r2SCAN meta-GGA gives trigonal Ga₂Al₂N₃P (P3m1) (P = 5 GPa) a lowest optical phonon at the zone centre (negative if imaginary) of 82.37 cm⁻¹. HSE06 hybrid DFT predicts that monoclinic Li₂Tl₂STe₃ (C2) (under biaxial strain of -0.5% in the (001) plane) has a lowest optical phonon at the zone centre (negative if imaginary) of 42.11 cm⁻¹. HSE06 hybrid DFT predicts that TaCrSiC3 (P3m1) has a lowest optical phonon at the zone centre (negative if imaginary) of 89.79 cm⁻¹. r2SCAN meta-GGA gives Cd4ZnS3Te2 (R3m) a lowest optical phonon at the zone centre (negative if imaginary) of 20.51 cm⁻¹. HSE06 hybrid DFT gives trigonal LaTiBiO₆ (P312) (in the unit cell of LaZrBiO₆) a lowest optical phonon at the zone centre (negative if imaginary) of 49.90 cm⁻¹. r²SCAN+rVV10 predicts that monoclinic TaSn₃S₅Se₃ (Pm) has a lowest optical phonon at the zone centre (negative if imaginary) of 37.73 cm⁻¹. HSE06 hybrid DFT predicts that orthorhombic Y₃GaO₆ (Cmc2₁) (P = 4 GPa) has a lowest optical phonon at the zone centre (negative if imaginary) of 95.50 cm⁻¹. DFT (PBEsol) gives rhombohedral Sn₂AsS (R3̄m) (-3.6% strain applied along the [112̄0] axis) a lowest optical phonon at the zone centre (negative if imaginary) of 44.62 cm⁻¹. HSE06 hybrid DFT gives cubic LiZnSn (F4̄3m) a lowest optical phonon at the zone centre (negative if imaginary) of 90.13 cm⁻¹. DFT (PBEsol) gives trigonal BaTa₂O₆ (barium metatantalate) (P3̄1m) (under biaxial strain of -3% in the (112̄0) plane) a lowest optical phonon at the zone centre (negative if imaginary) of 29.13 cm⁻¹, a mean electronic relative permittivity of 4.107 and a long-wavelength refractive index (mean over directions) of 2.026. r2SCAN meta-GGA predicts that tetragonal SrMgAgSn₂ (I4̄m2) (+1.5% strain applied along the [001] axis) has a lowest optical phonon at the zone centre (negative if imaginary) of 43.57 cm⁻¹. PET-OMat-S (machine-learned potential) predicts that orthorhombic La₃Pb₇ (Cmmm) has a lowest optical phonon at the zone centre (negative if imaginary) of 30.60 cm⁻¹. DFT (PBEsol) predicts that tetragonal MgHfGa₆ (P4/mmm) has a lowest optical phonon at the zone centre (negative if imaginary) of 73.06 cm⁻¹, a resistivity from phonons at 300 K (in the basal plane) of 19.76 μΩ cm, a resistivity from phonons at 300 K (along c) of 19.12 μΩ cm, an electron-phonon coupling constant λ of 0.620 and an electrons' mean free path at 300 K of 6.422 nm. DFT (PBEsol) predicts that tetragonal CuIn₃Sb₂Te₂ (P4̄m2) (-2% strain applied along the [100] axis) has a lowest optical phonon at the zone centre (negative if imaginary) of 31.85 cm⁻¹. PET-OMAD-S (machine-learned potential) predicts that trigonal BaSrPd₂Zn₂ (P3̄m1) has a lowest optical phonon at the zone centre (negative if imaginary) of 62.63 cm⁻¹. HSE06 hybrid DFT predicts that hexagonal TiAl₂ (P6₂22) has a lowest optical phonon at the zone centre (negative if imaginary) of -105.6 cm⁻¹. PET-OMat-S (machine-learned potential) predicts that Hf2MoIn (P4/mmm) (at 4 GPa) has a lowest optical phonon at the zone centre (negative if imaginary) of 89.23 cm⁻¹. DFT (PBEsol) predicts that cubic ScRhS (F4̄3m) has a lowest optical phonon at the zone centre (negative if imaginary) of 191.8 cm⁻¹. HISS gives rhombohedral VTiCN (R3m) (P = 2.5 GPa) a lowest optical phonon at the zone centre (negative if imaginary) of 204.2 cm⁻¹. GAM gives tetragonal Li₂LaGaO₄ (I4̄2m) a lowest optical phonon at the zone centre (negative if imaginary) of 130.9 cm⁻¹, a mean electronic relative permittivity of 3.948, a long-wavelength refractive index (mean over directions) of 1.987 and a birefringence (extraordinary less ordinary index) of -0.014. DFT (PBEsol) predicts that tetragonal SrCu₂S₂ (I4/mmm) has a lowest optical phonon at the zone centre (negative if imaginary) of 82.04 cm⁻¹. DFT (PBEsol) gives cubic Sr₃CaO₄ (Pm3̄m) (-0.5% strain applied along the [001] axis) a lowest optical phonon at the zone centre (negative if imaginary) of 62.08 cm⁻¹. r2SCAN meta-GGA gives tetragonal Pb₂MgSi₂O₇ (P4̄2₁m) a lowest optical phonon at the zone centre (negative if imaginary) of 36.21 cm⁻¹. HSE06 hybrid DFT gives orthorhombic VMoIrRh (Pmmm) a lowest optical phonon at the zone centre (negative if imaginary) of 113.7 cm⁻¹.